With BLYP, we obtain for Mg6Si2NF in Fm-3m (+1.6% biaxial strain in the (111) plane) a volume of 17.0 Å³ per atom.
With r2SCAN+rVV10 shifted to the HSE06 gap, we obtain for RbNaSn2Br6 in R3 a refractive index at long wavelengths of 2.11, an electronic permittivity of 4.43, a refractive index at 589 nm of 2.33, a birefringence at long wavelengths of 0.018, a birefringence at 589 nm of 0.023 and an onset of direct absorption at 1 per μm of 2.37 eV.